First-principles data

monoclinic In<sub>2</sub>Ga<sub>3</sub>AlP<sub>4</sub>Sb<sub>2</sub> in Cm, no. 8 | DFT-r2SCAN | E<sub>form</sub> -0.32 eV atom⁻¹
weberite-type Gd<sub>3</sub>NbO<sub>7</sub> in Cmcm, no. 63 | DFT-r2SCAN | E<sub>form</sub> -3.56 eV atom⁻¹
CsSr(CO3)2 in C2/c | DFT-r2SCAN | E<sub>form</sub> -1.95 eV atom⁻¹
cubic Li<sub>6</sub>CaI<sub>8</sub> in Fm-3m, no. 225 | r2SCAN+rVV10 | E<sub>form</sub> -1.45 eV atom⁻¹
hexagonal Ti<sub>3</sub>Ir<sub>2</sub>NiAl<sub>3</sub> in P-62m, no. 189 | SevenNet-l3i5 (machine-learned potential) | E<sub>form</sub> -0.84 eV atom⁻¹
YWN3 in R3c | SCAN (remark: doubtful: it includes the strain energy of another functional's geometry) | E<sub>form</sub> -1.16 eV atom⁻¹
Mo3Sb7 in Im-3m | SCAN | E<sub>form</sub> 0.00 eV atom⁻¹
matlockite-type BaClF | DFT-r2SCAN | E<sub>form</sub> -3.64 eV atom⁻¹
LiCaMgSiN3 in C2/m | DFT-r2SCAN | E<sub>form</sub> -1.20 eV atom⁻¹
RbLiNpO3 in Cmcm | r2SCAN+U | E<sub>form</sub> -2.72 eV atom⁻¹
trigonal Ag<sub>3</sub>HfRh<sub>8</sub> in P3m1, no. 156 | DFT (LDA) (remark: doubtful: it includes the strain energy of another functional's geometry) | E<sub>form</sub> 0.02 eV atom⁻¹
tetragonal ordered Mg<sub>0.5</sub>Cd<sub>0.5</sub>Zn<sub>2</sub>Rh<sub>4</sub>Ge in I4/mmm, no. 139 | optPBE-vdW | E<sub>form</sub> -0.44 eV atom⁻¹
tetragonal CrMnRh<sub>2</sub> in P4/mmm, no. 123 | DFT-r2SCAN | E<sub>form</sub> -0.29 eV atom⁻¹
orthorhombic Bi<sub>3</sub>AlS<sub>6</sub> in Cmc2<sub>1</sub>, no. 36 | r2SCAN+rVV10 | E<sub>form</sub> -0.62 eV atom⁻¹
rhombohedral ordered InSe<sub>0.5</sub>S<sub>0.5</sub> in R3m, no. 160 | GAM (remark: doubtful: it includes the strain energy of another functional's geometry) | E<sub>form</sub> -0.34 eV atom⁻¹
rhombohedral Sr<sub>3</sub>Ga<sub>2</sub>O<sub>6</sub> in R-3m, no. 166 | DFT-r2SCAN | E<sub>form</sub> -2.61 eV atom⁻¹